1. MgScPt (space group P21/m): HISS+SOC unit cell volume (6 atoms) 111.2 Å³
2. ordered BiTe0.5Se0.5 (space group R-3m): PET-OMat-S (machine-learned potential) volume of the conventional unit cell (hexagonal axes, 12 atoms) 365.6 Å³
3. V2MoNi (space group P4/mmm): r²SCAN unit cell volume 52.44 Å³, number of formula units Z 1
4. PtNi3 (space group Cmmm): PBEsol unit cell volume 93.95 Å³, number of formula units Z 2, volume per atom 11.74 Å³